Ta1 W1 (space group Cmmm) / WC / cell volume 66.48 Å³ / number of atoms in the cell 4
ordered Ga0.75Al0.25P0.75As0.25 (space group Pmm2) / GGA-PBEsol / cell volume 166.4 Å³ / number of atoms in the cell 8
GdCoOs (space group Imma) / r²SCAN / cell volume (Z = 4) 205.1 Å³
Al1 In2 N2 Sb1 (space group P3m1) / GGA-PBEsol / cell volume (Z = 1) 108.0 Å³